Within DFT (r2SCAN), Ba6Si [P-3m1] is found to have a crystallographic density Dx of 3.30 g/cm³ and a cohesion energy of 2.49 eV per atom.